First-principles data

ordered Ga₀.₅Al₀.₅As₀.₅Sb₀.₅ (Pmm2), (1 0 0)-oriented surface, 6.3 Å thick film by r²SCAN+rVV10+SOC (remark: doubtful: it includes the strain energy of another functional's geometry) → surface energy per unit area 0.8 J m⁻²
B2 CoAl (Pm-3m), (110) surface, ending in CoAl over CoAl by r²SCAN → surface energy per unit area 2.4 J m⁻²
Ti₂Nb₃Cu₂ (I4/mmm), (1 1 2)-oriented surface by r²SCAN → surface energy per unit area 2.2 J m⁻²
ordered Mg₀.₅Hg₀.₂₅Cd₀.₂₅Te (Pmn2₁), (2 3 0)-oriented surface by r²SCAN+rVV10 → surface energy per unit area 0.3 J m⁻²
Zr₅Al₃N (P6₃/mcm), (101̄0)-oriented surface by DFT-LDA → surface energy per unit area 1.9 J m⁻²
Ti₃W₅Ru₂ (P4/mmm), (2 1 5)-oriented surface by r²SCAN → surface energy per unit area 3.4 J m⁻²
cadmium silicon phosphide chalcopyrite, (1 0 1)-oriented surface by r²SCAN+rVV10 (remark: perhaps lowered by a distortion) → surface energy per unit area 1.1 J m⁻²
MnAs₂O₆ (P3̄1m), (0001)-oriented surface by r²SCAN+U → surface energy per unit area 1.0 J m⁻²
NiGeO₃ (R3̄), (0001)-oriented surface, 18.2 Å thick film by GGA-PBEsol → surface energy per unit area 0.8 J m⁻²
weberite-type Ag₂NiCrF₇ (Imma), (1 1 0)-oriented surface by r²SCAN+U → surface energy per unit area 0.6 J m⁻²
Sr₃Hg₂ (P4/mbm), (2 1 1)-oriented surface by r²SCAN → surface energy per unit area 0.5 J m⁻²
FeAlGe (P4/nmm), (001) surface, 10.9 Å film by GGA-PBEsol → surface energy per unit area 1.5 J m⁻²
HgInAsSe (R3m), (101̄1)-oriented surface by r²SCAN+rVV10 → surface energy per unit area 0.6 J m⁻²
VCoP (Pnma), (1 0 1)-oriented surface by r²SCAN → surface energy per unit area 2.5 J m⁻²
Hf2Ni2AlSb (I-42d), (101) surface, no spin by r²SCAN → surface energy per unit area 2.0 J m⁻²
Zr₅CuBi₃ (P6₃/mcm), (213̄0)-oriented surface by r²SCAN+rVV10 → surface energy per unit area 1.4 J m⁻²
ordered Mg₀.₇₅Hg₀.₂₅O (Pmn2₁), (0 1 0)-oriented surface by r²SCAN → surface energy per unit area 1.0 J m⁻²
BaZnCl2F2 (Cmc21), (111) surface by r²SCAN → surface energy per unit area 0.3 J m⁻²
NaAlSe2 (I4/mcm), (100) surface, 7.5 Å film by SevenNet-l3i5 (machine-learned potential) → surface energy per unit area 0.1 J m⁻²
LiFeIr₃Al (Amm2), (1 0 2)-oriented surface by r²SCAN → surface energy per unit area 2.6 J m⁻²
NaFeAlH₆ (F4̄3m), (1 1 1)-oriented surface, ISPIN = 1 by r²SCAN → surface energy per unit area 0.1 J m⁻²
Ba₃Cr₂MoO₉ (P6₃/mmc), (101̄2)-oriented surface, Ba (out of BaO₂) termination above a half layer of Ba, 2 O (out of BaO₂) and Cr by r²SCAN+U → surface energy per unit area 1.2 J m⁻²
Co₁₅Ga₁₆Sn (Fm3̄m), (3 1 1)-oriented surface by r²SCAN → surface energy per unit area 1.3 J m⁻²
SrCa(SO4)2 (P-1), (010) surface by r²SCAN → surface energy per unit area 0.3 J m⁻²
Hf3GaC2 (P63/mmc), (0001) surface by r²SCAN → surface energy per unit area 2.1 J m⁻²
ordered Sr₀.₅Ca₀.₅AuAs (P3̄m1), (011̄2)-oriented surface by r²SCAN+rVV10 → surface energy per unit area 0.9 J m⁻²
V5Ru2Os (I4/mmm), (100) surface by r²SCAN+rVV10 → surface energy per unit area 3.4 J m⁻²
Ta₂MoS₆ (P6₃/mcm), (0001)-oriented surface by r²SCAN → surface energy per unit area 0.0 J m⁻²
RbNa7Co2O6 (C2/m), (110) surface, ending in half a plane of Rb over Na by r²SCAN+U → surface energy per unit area 0.4 J m⁻²
NbSi₂N₄ (P6₃/mmc), (0001)-oriented surface by r²SCAN → surface energy per unit area 0.1 J m⁻²
Bi₂SeO₆ (Ccce), (1 1 0)-oriented surface, 10.7 Å thick film by HISS+SOC (remark: doubtful: it includes the strain energy of another functional's geometry) → surface energy per unit area 0.1 J m⁻²
RbK2LiGe3Si (Pnma), (011) surface by r²SCAN → surface energy per unit area 0.3 J m⁻²